First-principles data

Ge₅Si (No. 189) by MACE-MPA-0 (machine-learned potential) => unit cell volume (12 atoms) 275.9 Å³
ZnNaRbO₂ (No. 15) by r2SCAN => unit cell volume (Z = 4) 312.9 Å³
InTi₂ZrC (No. 123) by HSE06 => unit cell volume 81.42 Å³, number of formula units Z 1
Al₅P₃As₂ (No. 44) by PET-MAD-S 1.6 (machine-learned potential) => unit cell volume 429.0 Å³, number of formula units Z 2
Ni₂GeSi (No. 31) by PBEsol => unit cell volume 99.72 Å³, number of atoms in the cell 8
Ga₆Si₅ (No. 167) by HSE06 => unit cell volume (hexagonal axes) 1252 Å³, number of formula units Z 6, volume per atom 18.98 Å³
In₅P₄Sb (No. 8) by LDA => unit cell volume 529.3 Å³, number of atoms in the cell 20
TiCs₄GeCl₁₂ (No. 166) by SevenNet-0 (machine-learned potential) => unit cell volume (hexagonal axes, Z = 3) 1787 Å³
GaCaGeH (No. 156) by PET-OMat-S (machine-learned potential) => unit cell volume 71.34 Å³, number of formula units Z 1
CsAcSeTe (R3m) by PBEsol => unit cell volume (hexagonal axes) 488.3 Å³, number of formula units Z 3
K₂TeCl₄I₂ (No. 139) by LAK => unit cell volume (Z = 2) 615.9 Å³
CsCl-type CdAg by MACE-MPA-0 (machine-learned potential) => unit cell volume (2 atoms) 38.77 Å³
TiCsI₃ (No. 194) by PBEsol => unit cell volume (10 atoms) 365.9 Å³
AlScN₂ (No. 129) by TPSS => unit cell volume 80.94 Å³, number of atoms in the cell 8
CoCs₂TeO₆ (No. 12) by r²SCAN+U => unit cell volume (Z = 2) 368.0 Å³
CuAuZr₂ (No. 123) by AM05 => unit cell volume 71.87 Å³, number of atoms in the cell 4
SnGeSi₂O₈ (No. 47) by rigid-ion Morse (force field) => unit cell volume 113.6 Å³, number of formula units Z 1
PaErN₂Se (No. 107) by r2SCAN => unit cell volume (10 atoms) 180.9 Å³
InAlS3 (Cm) by PBE+D3(BJ) => unit cell volume 206.1 Å³, number of formula units Z 2
SnMgN₂ (No. 8) by TPSS => unit cell volume 228.6 Å³, number of atoms in the cell 16
V₂Ta₂C₃Si (No. 160) by PET-OMAD-S (machine-learned potential) => unit cell volume (hexagonal axes, Z = 3) 269.5 Å³
zinc blende CdSe by PET-OMat-S (machine-learned potential) => unit cell volume 239.2 Å³, number of atoms in the cell 8
anatase TiO2 (I41/amd) by rev-vdW-DF2 => unit cell volume (12 atoms) 138.6 Å³, volume per atom 11.55 Å³
SrCdSSe (R3m) by r2SCAN => unit cell volume (hexagonal axes, 12 atoms) 301.8 Å³